Calculated properties

1. Mn2PtAu [P4/mmm]: PBE net moment 0.00 μB per atom
2. OsTiCrO6 [P42nm]: r²SCAN+U energy of formation -2.23 eV per atom